Simulation summary

Crystal; Space group; Theory; Total spin magnetic moment with spin-orbit coupling [μB per formula unit]
tetragonal La5AuIn4; P4/mmm, tetragonal; r2SCAN meta-GGA; 0.27